{"compound": "Sn4Ge3Si5", "space_group": "Cm, no. 8", "method": "GFN1-xTB (tight binding)", "volume of the unit cell (24 atoms) [Å³]": 646.2}
{"compound": "BaSrHgSb2", "space_group": "Cmc21, no. 36", "method": "r2SCAN0+SOC", "volume of the unit cell (20 atoms) [Å³]": 700.6}
{"compound": "Ge7Si", "space_group": "P3m1", "method": "MACE-MPA-0 (machine-learned potential)", "volume of the unit cell (8 atoms) [Å³]": 184.3, "volume per atom [Å³]": 23.04}
{"compound": "BeSi3As2", "space_group": "P-4m2, no. 115", "method": "r2SCAN", "volume of the unit cell [Å³]": 232.4, "number of formula units Z": 2, "volume per atom [Å³]": 19.37}